DFT results

We ran r2SCAN+rVV10 on LaY2Te3 in P-3m1 and found that its ε2 at 0.5 eV excluding the intraband (Drude) term is 8.5, its ε2 at 0.75 eV excluding the intraband (Drude) term is 3.4, its ε2 at 1 eV excluding the intraband (Drude) term is 2.4, its ε2 at 1.25 eV excluding the intraband (Drude) term is 2.1, its ε2 at 1.5 eV excluding the intraband (Drude) term is 2.7 and its ε2 at 2 eV excluding the intraband (Drude) term is 2.8. We ran r²SCAN on CuPt6Sb in #123 and found that its ε2 at 0.5 eV excluding the intraband (Drude) term is 42, its ε2 at 0.75 eV excluding the intraband (Drude) term is 40, its ε2 at 1 eV excluding the intraband (Drude) term is 48, its ε2 at 1.25 eV excluding the intraband (Drude) term is 51, its ε2 at 1.5 eV excluding the intraband (Drude) term is 48 and its ε2 at 2 eV excluding the intraband (Drude) term is 36. We ran r²SCAN on WSc3C3 in #63 and found that its ε2 at 0.5 eV excluding the intraband (Drude) term is 21, its ε2 at 0.75 eV excluding the intraband (Drude) term is 14, its ε2 at 1 eV excluding the intraband (Drude) term is 10, its ε2 at 1.25 eV excluding the intraband (Drude) term is 14, its ε2 at 1.5 eV excluding the intraband (Drude) term is 14 and its ε2 at 2 eV excluding the intraband (Drude) term is 13. We ran r²SCAN on Hf4C2BiTe in #187 and found that its ε2 at 3 eV excluding the intraband (Drude) term is 10 and its ε2 at 5 eV excluding the intraband (Drude) term is 13. When tetragonal LaC2 in I4/mmm is calculated with r²SCAN, the ε2 at 3 eV excluding the intraband (Drude) term is 2.2 and the ε2 at 5 eV excluding the intraband (Drude) term is 1.8. We ran r²SCAN on Ir6WV in #123 and found that its ε2 at 3 eV excluding the intraband (Drude) term is 32 and its ε2 at 5 eV excluding the intraband (Drude) term is 12. When La5Sb2NSe in #123 is calculated with r2SCAN+rVV10, the ε2 at 0.5 eV excluding the intraband (Drude) term is 47, the ε2 at 0.75 eV excluding the intraband (Drude) term is 23, the ε2 at 1 eV excluding the intraband (Drude) term is 14, the ε2 at 1.25 eV excluding the intraband (Drude) term is 11, the ε2 at 1.5 eV excluding the intraband (Drude) term is 6.1 and the ε2 at 2 eV excluding the intraband (Drude) term is 5.9. We ran r²SCAN on Rh5Ge2Si in #55 and found that its ε2 at 3 eV excluding the intraband (Drude) term is 13 and its ε2 at 5 eV excluding the intraband (Drude) term is 8.4. We ran r²SCAN on AuLi2Sb in #216 and found that its ε2 at 0.5 eV excluding the intraband (Drude) term is 24, its ε2 at 0.75 eV excluding the intraband (Drude) term is 24, its ε2 at 1 eV excluding the intraband (Drude) term is 19, its ε2 at 1.25 eV excluding the intraband (Drude) term is 17, its ε2 at 1.5 eV excluding the intraband (Drude) term is 16 and its ε2 at 2 eV excluding the intraband (Drude) term is 13. We ran r²SCAN on Sc4Ir2CuZn in R-3m and found that its ε2 at 3 eV excluding the intraband (Drude) term is 9.8 and its ε2 at 5 eV excluding the intraband (Drude) term is 13. When ZnPd3 in #221 is calculated with r²SCAN, the ε2 at 0.5 eV excluding the intraband (Drude) term is 80, the ε2 at 0.75 eV excluding the intraband (Drude) term is 59, the ε2 at 1 eV excluding the intraband (Drude) term is 23, the ε2 at 1.25 eV excluding the intraband (Drude) term is 17, the ε2 at 1.5 eV excluding the intraband (Drude) term is 17 and the ε2 at 2 eV excluding the intraband (Drude) term is 18. We ran r²SCAN on GaPd2YSi in #129 and found that its ε2 at 0.5 eV excluding the intraband (Drude) term is 103, its ε2 at 0.75 eV excluding the intraband (Drude) term is 46, its ε2 at 1 eV excluding the intraband (Drude) term is 24, its ε2 at 1.25 eV excluding the intraband (Drude) term is 16, its ε2 at 1.5 eV excluding the intraband (Drude) term is 14 and its ε2 at 2 eV excluding the intraband (Drude) term is 9.9. We ran r2SCAN+rVV10 on In3Te in Imma and found that its ε2 at 3 eV excluding the intraband (Drude) term is 13 and its ε2 at 5 eV excluding the intraband (Drude) term is 4.7. When GaAg2Y3 in #123 is calculated with r²SCAN, the ε2 at 0.5 eV excluding the intraband (Drude) term is 68, the ε2 at 0.75 eV excluding the intraband (Drude) term is 48, the ε2 at 1 eV excluding the intraband (Drude) term is 26, the ε2 at 1.25 eV excluding the intraband (Drude) term is 22, the ε2 at 1.5 eV excluding the intraband (Drude) term is 23 and the ε2 at 2 eV excluding the intraband (Drude) term is 15. We ran r²SCAN on SnAuAgLa in #216 and found that its ε2 at 0.5 eV excluding the intraband (Drude) term is 42, its ε2 at 0.75 eV excluding the intraband (Drude) term is 37, its ε2 at 1 eV excluding the intraband (Drude) term is 30, its ε2 at 1.25 eV excluding the intraband (Drude) term is 36, its ε2 at 1.5 eV excluding the intraband (Drude) term is 30 and its ε2 at 2 eV excluding the intraband (Drude) term is 9.0. When Ir7Ni2Y3 in #166 is calculated with r²SCAN, the ε2 at 0.5 eV excluding the intraband (Drude) term is 76, the ε2 at 0.75 eV excluding the intraband (Drude) term is 73, the ε2 at 1 eV excluding the intraband (Drude) term is 66, the ε2 at 1.25 eV excluding the intraband (Drude) term is 52, the ε2 at 1.5 eV excluding the intraband (Drude) term is 44 and the ε2 at 2 eV excluding the intraband (Drude) term is 30. We ran r²SCAN on C15 TaCo2 in Fd-3m and found that its ε2 at 0.5 eV excluding the intraband (Drude) term is 118, its ε2 at 0.75 eV excluding the intraband (Drude) term is 99, its ε2 at 1 eV excluding the intraband (Drude) term is 58, its ε2 at 1.25 eV excluding the intraband (Drude) term is 48, its ε2 at 1.5 eV excluding the intraband (Drude) term is 35 and its ε2 at 2 eV excluding the intraband (Drude) term is 28. We ran r²SCAN on AlCu in #62 and found that its ε2 at 3 eV excluding the intraband (Drude) term is 21 and its ε2 at 5 eV excluding the intraband (Drude) term is 5.7. When Ta5Ga2Si in I4/mcm is calculated with r²SCAN, the ε2 at 3 eV excluding the intraband (Drude) term is 15 and the ε2 at 5 eV excluding the intraband (Drude) term is 13. When LaSc2Cu in P4/mmm is calculated with r²SCAN, the ε2 at 3 eV excluding the intraband (Drude) term is 6.5 and the ε2 at 5 eV excluding the intraband (Drude) term is 7.0. When FeMnV2 in #225 is calculated with r²SCAN, the ε2 at 0.5 eV excluding the intraband (Drude) term is 40, the ε2 at 0.75 eV excluding the intraband (Drude) term is 48, the ε2 at 1 eV excluding the intraband (Drude) term is 42, the ε2 at 1.25 eV excluding the intraband (Drude) term is 23, the ε2 at 1.5 eV excluding the intraband (Drude) term is 18 and the ε2 at 2 eV excluding the intraband (Drude) term is 19. When SnZrY in #129 is calculated with r²SCAN, the ε2 at 3 eV excluding the intraband (Drude) term is 10 and the ε2 at 5 eV excluding the intraband (Drude) term is 9.9. We ran r²SCAN on SmPdSb in P63/mmc and found that its ε2 at 0.5 eV excluding the intraband (Drude) term is 2.9, its ε2 at 0.75 eV excluding the intraband (Drude) term is 1.8, its ε2 at 1 eV excluding the intraband (Drude) term is 8.1, its ε2 at 1.25 eV excluding the intraband (Drude) term is 38, its ε2 at 1.5 eV excluding the intraband (Drude) term is 23 and its ε2 at 2 eV excluding the intraband (Drude) term is 20. When Ni3As in #82 is calculated with r²SCAN, the ε2 at 0.5 eV excluding the intraband (Drude) term is 81, the ε2 at 0.75 eV excluding the intraband (Drude) term is 48, the ε2 at 1 eV excluding the intraband (Drude) term is 39, the ε2 at 1.25 eV excluding the intraband (Drude) term is 32, the ε2 at 1.5 eV excluding the intraband (Drude) term is 27 and the ε2 at 2 eV excluding the intraband (Drude) term is 19.